DFT results

Within DFT-r2SCAN, the (101) surface of PtSnSb [P2/m] is found to have a barrier to splitting adsorbed H2O in r2SCAN of 0.75 eV, a barrier to splitting gaseous H2O in r2SCAN of 0.34 eV, an energy of H2O's fragments side by side in r2SCAN of -0.59 eV, an adsorption energy of whole H2O in r2SCAN of -0.40 eV and a transition-state energy for splitting H2O in r2SCAN of 0.34 eV.